Computed values

compound	method	electron barrier from Ge into Si0.9375Sn0.0625 [eV]	hole barrier from Ge into Si0.9375Sn0.0625 [eV]	theoretical E_g(Ge) [eV]	theoretical E_g(Si0.9375Sn0.0625) [eV]
Ge/Si0.9375Sn0.0625 on Si(001)	HSE06+SOC	-0.417	0.808	0.455	0.846